DFT results

Fe4C (Pm-3m); LDA (remark: doubtful); net magnetic moment: 4.87 μB per formula unit
TcSb (P63/mmc); r2SCAN; magnetic moment: 0.00 μB/formula unit